Computed values

TaPd₈ [I4/mmm] / r²SCAN / bulk modulus B_0 199 GPa
W₂Mo₃Si₃ [Ibam] / r²SCAN / bulk modulus B_0 270 GPa